First-principles data

LDA (VWN) gives Co4Pt3 [I4/mmm, No. 139] a magnetic moment of 7.86 μB/formula unit. revPBE predicts that BaCo2AsPO8 [R3] (remark: another spin order may be lower) has a net magnetic moment per formula unit of 6.00 μB. DFT (r2SCAN) predicts that MgCdO2 [Pna21, No. 33] has a total spin moment of 0.00 μB per formula unit. SCAN+rVV10 gives copper(I) hexafluoroantimonate (CuSbF6) [Fm-3m, No. 225] a magnetic moment of 0.13 μB/formula unit. WC gives FePd2Ni6 [C2/m] a magnetic moment of 7.48 μB per formula unit. DFT (r2SCAN) predicts that FeCuAl [P4/nmm] has a net moment per formula unit of 2.30 μB. DFT (r2SCAN) gives KBe2F5 [P321, No. 150] a total spin moment of 0.00 μB per formula unit. DFT-PBEsol gives Heusler MnPd2In a magnetic moment of 4.20 μB per formula unit. DFT (LDA) gives CrNbN2 [R-3m, No. 166] (remark: another spin order may be lower) a net moment of 1.83 μB per formula unit. DFT (r2SCAN) predicts that CaAl2Si2O8 [P-3c1] has a total magnetic moment of 0.00 μB per formula unit. DFT (r2SCAN) predicts that TiTaCo3Ga [P3m1] has a net magnetic moment of 3.0 μB/formula unit. DFT (LDA) gives Bi2I3Cl3 [C2/c, No. 15] a magnetic moment of 0.00 μB/formula unit. HSEsol predicts that Rb2HgSnTe4 [I-42m, No. 121] has a net moment of 0.00 μB per formula unit. DFT (r2SCAN) gives barium antimonate (BaSb2O6) [Cmcm, No. 63] a magnetic moment per formula unit of 0.00 μB. HLE16 gives CuAsF5 [C2/c, No. 15] (remark: not the ground state) a net magnetic moment of 0.00 μB/formula unit. r²SCAN+rVV10 predicts that AgSbSeS [P-1, No. 2] has a net moment of 0.00 μB/formula unit.